## BaSc2Bi2O in P4/mmm
r2SCAN+rVV10 results
reflectance (450 nm): 39 %
reflectance (550 nm): 37 %
reflectance (633 nm): 36 %
reflectance (650 nm): 35 %